Calculated properties

chalcopyrite copper iron sulfide | r²SCAN+rVV10 | density-of-states mass of the electrons 1.80 mₑ | electron mass in the lightest direction 1.27 mₑ | electron mass in the heaviest direction 1.78 mₑ | electrons' distance to the next band at their edge 0.28 eV | density-of-states mass of the holes 1.86 mₑ | hole mass in the lightest direction 0.79 mₑ
HgMgO₂ (No. 166) | r²SCAN+rVV10 | density-of-states mass of the electrons 1.84 mₑ | electron mass in the lightest direction 0.36 mₑ | electron mass in the heaviest direction 1.17 mₑ | electrons' distance to the next band at their edge 3.24 eV | density-of-states mass of the holes 4.36 mₑ | hole mass in the lightest direction 1.40 mₑ
CsO₆Te₂ (No. 166) | r2SCAN meta-GGA | density-of-states mass of the electrons 0.38 mₑ | electron mass in the lightest direction 0.13 mₑ | electron mass in the heaviest direction 0.71 mₑ | electrons' distance to the next band at their edge 2.08 eV | density-of-states mass of the holes 4.60 mₑ | hole mass in the lightest direction 0.28 mₑ
GaI₅Pb (No. 85) | r²SCAN+rVV10 | density-of-states mass of the electrons 2.74 mₑ | electron mass in the lightest direction 0.28 mₑ | electron mass in the heaviest direction 2.88 mₑ | electrons' distance to the next band at their edge 0.01 eV | density-of-states mass of the holes 2.15 mₑ | hole mass in the lightest direction 0.16 mₑ
AsCuP₂Si₂ (No. 9) | r²SCAN+rVV10 | density-of-states mass of the electrons 1.03 mₑ | electron mass in the lightest direction 0.34 mₑ | electron mass in the heaviest direction 0.46 mₑ | electrons' distance to the next band at their edge 0.37 eV | density-of-states mass of the holes 0.73 mₑ | hole mass in the lightest direction 0.15 mₑ
Se₃Sn₂Sr (No. 164) | r²SCAN+rVV10 | density-of-states mass of the electrons 0.22 mₑ | electron mass in the lightest direction 0.19 mₑ | electron mass in the heaviest direction 0.42 mₑ | electrons' distance to the next band at their edge 1.13 eV | density-of-states mass of the holes 0.22 mₑ | hole mass in the lightest direction 0.22 mₑ
GaITe (No. 58) | r²SCAN+rVV10 | density-of-states mass of the electrons 0.99 mₑ | electron mass in the lightest direction 0.23 mₑ | electron mass in the heaviest direction 1.26 mₑ | electrons' distance to the next band at their edge 0.16 eV | density-of-states mass of the holes 2.11 mₑ | hole mass in the lightest direction 0.39 mₑ
AlMnSi (No. 43) | r²SCAN+rVV10 | density-of-states mass of the electrons 2.26 mₑ | electron mass in the lightest direction 0.53 mₑ | electron mass in the heaviest direction 2.76 mₑ | electrons' distance to the next band at their edge 0.93 eV | density-of-states mass of the holes 2.37 mₑ | hole mass in the lightest direction 1.13 mₑ
Bi₃I₃S (No. 11) | r²SCAN+rVV10 | density-of-states mass of the electrons 0.36 mₑ | electron mass in the lightest direction 0.14 mₑ | electron mass in the heaviest direction 0.98 mₑ | electrons' distance to the next band at their edge 0.62 eV | density-of-states mass of the holes 1.01 mₑ | hole mass in the lightest direction 0.50 mₑ
B1 magnesium telluride | r²SCAN+rVV10 | density-of-states mass of the electrons 0.53 mₑ | electron mass in the lightest direction 0.24 mₑ | electron mass in the heaviest direction 0.24 mₑ | electrons' distance to the next band at their edge 2.52 eV | density-of-states mass of the holes 4.10 mₑ | hole mass in the lightest direction 0.58 mₑ
ZrBrCl4 (C2) | r2SCAN meta-GGA | density-of-states mass of the electrons 7.04 mₑ | electron mass in the lightest direction in r2SCAN 0.45 mₑ | electrons' distance to the next band at their edge 1.14 eV | density-of-states mass of the holes 8.12 mₑ | hole mass in the lightest direction 3.84 mₑ | hole mass in the heaviest direction 46.83 mₑ
FeOsP₈ (No. 5) | r2SCAN meta-GGA | density-of-states mass of the electrons 1.068 mₑ | electron mass in the lightest direction 0.19 mₑ | electron mass in the heaviest direction 1.92 mₑ | electrons' distance to the next band at their edge 1.05 eV | density-of-states mass of the holes 0.622 mₑ | hole mass in the lightest direction 0.435 mₑ
Ag₃RbSe₂ (No. 12) | r²SCAN+rVV10 | density-of-states mass of the electrons 0.16 mₑ | electron mass in the lightest direction 0.16 mₑ | electron mass in the heaviest direction 0.20 mₑ | electrons' distance to the next band at their edge 1.40 eV | density-of-states mass of the holes 2.20 mₑ | hole mass in the lightest direction 0.27 mₑ
BeN₂Th (No. 122) | r²SCAN+rVV10 | density-of-states mass of the electrons 2.78 mₑ | electron mass in the lightest direction 0.83 mₑ | electron mass in the heaviest direction 0.86 mₑ | electrons' distance to the next band at their edge 1.12 eV | density-of-states mass of the holes 1.63 mₑ | hole mass in the lightest direction 0.50 mₑ
Ba2YAuO6 (Fm-3m) | r2SCAN meta-GGA | density-of-states mass of the electrons 4.67 mₑ | electron mass in the lightest direction 0.56 mₑ | electron mass in the heaviest direction 0.56 mₑ | electrons' distance to the next band at their edge 0.13 eV | density-of-states mass of the holes 14.22 mₑ | hole mass in the lightest direction 4.69 mₑ
Nowotny–Juza lithium zinc nitride | r2SCAN meta-GGA | density-of-states mass of the electrons 0.15 mₑ | electron mass in the lightest direction 0.16 mₑ | electron mass in the heaviest direction 0.16 mₑ | electrons' distance to the next band at their edge 5.00 eV | density-of-states mass of the holes 2.61 mₑ | hole mass in the lightest direction 0.87 mₑ
thallium manganese fluoride (No. 221) | r2SCAN meta-GGA | density-of-states mass of the electrons 1.13 mₑ | electron mass in the lightest direction 0.49 mₑ | electron mass in the heaviest direction 0.49 mₑ | electrons' distance to the next band at their edge 1.39 eV | density-of-states mass of the holes 32.93 mₑ | hole mass in the lightest direction 9.19 mₑ
Ag₂I₂TeZn (No. 156) | r²SCAN+rVV10 | density-of-states mass of the electrons 0.17 mₑ | electron mass in the lightest direction 0.15 mₑ | electron mass in the heaviest direction 0.27 mₑ | electrons' distance to the next band at their edge 0.43 eV | density-of-states mass of the holes 1.96 mₑ | hole mass in the lightest direction 0.78 mₑ
Sr2OI2 (Ibam) | r²SCAN+rVV10 | density-of-states mass of the electrons 0.52 mₑ | electron mass in the lightest direction 0.41 mₑ | electron mass in the heaviest direction 0.84 mₑ | electrons' distance to the next band at their edge 1.42 eV | density-of-states mass of the holes 3.16 mₑ | hole mass in the lightest direction 0.84 mₑ
PbY4Ge3O14 (R-3m) | r2SCAN meta-GGA | density-of-states mass of the electrons 0.48 mₑ | electron mass in the lightest direction 0.46 mₑ | electron mass in the heaviest direction 0.58 mₑ | electrons' distance to the next band at their edge 1.88 eV | density-of-states mass of the holes 6.95 mₑ | hole mass in the lightest direction 1.30 mₑ
Cr₄N₅Nb (No. 187) | r2SCAN meta-GGA | density-of-states mass of the electrons 1.71 mₑ | electron mass in the lightest direction 0.56 mₑ | electron mass in the heaviest direction 2.16 mₑ | electrons' distance to the next band at their edge 0.04 eV | density-of-states mass of the holes 0.64 mₑ | hole mass in the lightest direction 0.38 mₑ
Br₂CaINa (No. 2) | r²SCAN+rVV10 | density-of-states mass of the electrons 0.37 mₑ | electron mass in the lightest direction 0.36 mₑ | electron mass in the heaviest direction 0.41 mₑ | electrons' distance to the next band at their edge 0.71 eV | density-of-states mass of the holes 3.57 mₑ | hole mass in the lightest direction 0.91 mₑ
BaK₄P₂Se (No. 140) | r²SCAN+rVV10 | density-of-states mass of the electrons 0.57 mₑ | electron mass in the lightest direction 0.35 mₑ | electron mass in the heaviest direction 0.77 mₑ | electrons' distance to the next band at their edge 0.95 eV | density-of-states mass of the holes 2.12 mₑ | hole mass in the lightest direction 0.37 mₑ
As₄Ba₃In₂ (No. 15) | r²SCAN+rVV10 | density-of-states mass of the electrons 0.35 mₑ | electron mass in the lightest direction 0.17 mₑ | electron mass in the heaviest direction 1.49 mₑ | electrons' distance to the next band at their edge 0.24 eV | density-of-states mass of the holes 0.57 mₑ | hole mass in the lightest direction 0.22 mₑ